According to r²SCAN, cotunnite-type PbF₂ has an ε_inf of 3.43, an ionic dielectric constant ε_ion of 36.5, an index of refraction (n) of 1.85, a n_max − n_min of 0.034, a normal-incidence reflectivity from ε_∞ of 0.089 and an α_el of 5.12 Å³ per formula unit. When PbF2 (Pnma) is measured, the refractive index is 1.847 (at 589 nm, cation coordination 9, mean if anisotropic). When PbF2 (phase not stated) is measured, the electronic permittivity is 3.08. According to r²SCAN, the (101) surface of SrPd2Au4 (space group I4/mmm) has a surface formation energy of 1.00 J/m2.